Simulation summary

PbTa2V2O11 [R-3m], electron carriers by r2SCAN + SOC -> Seebeck coefficient S at T = 300 K and doping concentration 1e+18 cm⁻³ -523 μV/K, Seebeck coefficient S at T = 300 K and doping concentration 1e+19 cm⁻³ -328 μV/K, Seebeck coefficient S at T = 300 K and doping concentration 1e+20 cm⁻³ -154 μV/K, Seebeck coefficient S at T = 300 K and doping concentration 1e+21 cm⁻³ -86 μV/K
Cs3Cu2F7 [I4/mmm] by DFT (r2SCAN) -> magnetic moment per atom 0.0 Bohr magnetons per atom
ordered CdSe0.2S0.8 [R3m], indium replacing cadmium, 3a (0, 0, 0), allowed μ_i giving the lowest defect ΔH_f by r2SCAN+rVV10 with HSE06 band edges (remark: further charges may be stable) -> formation energy in the +1 charge state with the Fermi level at the valence band maximum -1.37 eV, formation energy in the 0 charge state with the Fermi level at the valence band maximum 0.32 eV
BiIn2GaSe6 [C2/c] by hybrid DFT (HSE06) -> calculated smallest direct gap 1.98 eV, calculated band gap including spin-orbit coupling 1.55 eV, calculated spin-orbit-corrected direct band-gap energy 1.71 eV
Ba3Au2As4 [C2/m] by r2SCAN+rVV10 -> elastic constant C11 84.2 GPa, elastic constant C12 32.9 GPa, elastic constant C13 27.7 GPa, elastic constant C22 139 GPa, elastic constant C23 28.9 GPa, elastic constant C33 85.4 GPa
DyCuCd [P-62m] by DFT (r2SCAN) -> free-carrier plasma frequency 4.28 eV, square root of the mean-square Fermi velocity 5.11 ×10⁵ m/s, λ × ρ_0 14.8 ×10⁻¹⁶ Ω m², minimum plasma energy ħω_p 3.69 eV, ħω_p (max) 5.26 eV, ρ_0λ along the best axis 8.98 ×10⁻¹⁶ Ω m²
Mg2NiIr5B2 [P4/mbm] by DFT (r2SCAN) -> density of states at the Fermi level with spin-orbit coupling 0.37 per eV per atom, cohesive energy per atom with spin-orbit coupling (SOC) 5.64 eV atom⁻¹
Cr5S4 [I4/m] by DFT (r2SCAN) -> crystal density 4.35 g/cm3
skutterudite NiSb3, spin-orbit: if heavy by Eliashberg theory (on r2SCAN's linear response, with PBEsol's spin-orbit correction) -> superconducting coherence length in the clean limit 1067 nm, λ⟨ω²⟩ (r2SCAN, with any SOC correction) 94 meV²
ThCr2Si2-type BaCo2As2(101) surface, outermost layer As, subsurface Co by DFT (r2SCAN) -> electron work function 4.1 eV
Rh3NiAl4 [P4/mmm] by BEEF-vdW -> DOS near E_F (about ±0.4 eV) 0.381 states/eV per atom
Ca3GaAs3 [Pnma], at 600 K by DFT (r2SCAN) -> median phonon group velocity (heat-carrying modes, κ_max direction) 1.8 km/s, κ-weighted median phonon lifetime for transport along the most conductive direction 2.5 ps